compound, symmetry, case, measured, functional, remark, result
RhIrPt6, C2/m, -, -, DFT-r2SCAN, -, Rh 4d orbital occupancy per atom 8.2; mean energy of the filled rhodium 4d states measured from the Fermi level -2.74 eV; Ir 5d orbital occupancy per atom 7.9; mean energy of the filled iridium 5d states measured from the Fermi level -3.29 eV; Pt 5d orbital occupancy per atom 8.9; mean energy of the filled platinum 5d states measured from the Fermi level -3.67 eV
perovskite LaTmO3, -, "lanthanum-site zirconium (Zr(La)), optimal growth conditions for forming the defect", -, r²SCAN with HSE06 band edges, -, formation energy ΔEf with the Fermi level at the center of the bandgap 0.40 eV
BaSc2F8, C2/m, -, -, DFT-r2SCAN, -, high-frequency relative permittivity 2.69; ionic dielectric constant ε_ion 9.31; optical index n 1.64; optical birefringence 0.033; reflectance R (hν < Eg) 0.059; electronic polarisability 11.6 Å³ per formula unit
Cd4Ta2O9, P-3c1, -, -, DFT-r2SCAN, -, net magnetization 0.0 Bohr magnetons per atom
Eu2NH, R-3m, -, -, DFT-r2SCAN, -, Eu 5d orbital occupancy per atom 1.3; mean energy of the filled europium 5d states measured from the Fermi level -2.65 eV; Eu 4f orbital occupancy per atom 6.7; mean energy of the filled europium 4f states measured from the Fermi level -0.36 eV; N 2p orbital occupancy per atom 4.0; mean energy of the filled nitrogen 2p states measured from the Fermi level -2.56 eV
CdBiSb, P3m1, -, -, DFT-HSE06, doubtful, Fermi velocity averaged over the Fermi surface 8.380 10⁵ m/s
CaPtO3, Cmcm, p-type carriers, -, HSE06 + SOC, -, thermoelectric power (TEP) at 900 K with doping of 1e+18 per cubic centimetre 845 μV K⁻¹; thermoelectric power (TEP) at 900 K with doping of 1e+19 per cubic centimetre 647 μV K⁻¹; thermoelectric power (TEP) at 900 K with doping of 1e+20 per cubic centimetre 448 μV K⁻¹; thermoelectric power (TEP) at 900 K with doping of 1e+21 per cubic centimetre 249 μV K⁻¹
Zn4Al, -, "film with its surfaces parallel to the (10-11) planes, approximately 10 Å thick, {733} in cubic notation, with silver replacing the outermost zinc", -, DFT-HSE06, doubtful, electronic density of states near the Fermi level (within about 0.2 eV) 0.296 states/eV per atom
Na4B2O5, C2/c, -, -, DFT-r2SCAN, -, formation energy from the elements -2.3 eV per atom
Y2Ru3Ir, P63/mmc, "(0001) surface, ending in half a plane of Ir over Y", -, DFT-r2SCAN, -, workfunction 2.8 eV
MgNi4Ga3, R-3m, -, -, DFT-PBEsol, -, elastic shear modulus 54 GPa; elastic modulus 145 GPa
I-Cu2WS4, -, Nd substitutional on Cu, -, r²SCAN+rVV10 with HSE06 band edges, further charges may be stable, number of unpaired electrons outside 4f shells in charge state +2 0.00; number of unpaired electrons outside 4f shells in charge state +1 1
YMg6Zn6, Immm, -, -, DFT-r2SCAN, -, bulk modulus B 62 GPa
ScPt2Zn4, P42/mnm, -, -, DFT-r2SCAN, -, worst-axis ρ0λ 16.8 ×10⁻¹⁶ Ω m²
CaFeF5, C2/c, -, CaFeF5 (P21/c): density 3.22 g/cm³, r²SCAN+U, -, elastic shear modulus 33.4 GPa; elastic modulus 87.9 GPa; ν 0.31; density ρ 3.13 g cm⁻³; K 78.6 GPa; universal anisotropy index (5G_V/GR + KV/KR − 6) 4.5
"a-Si–Te–Se (18 at.% Si, 8 at.% Te and 74 at.% Se)", -, -, -, DFT-r2SCAN, a learned potential made the glass, static dielectric constant 8.071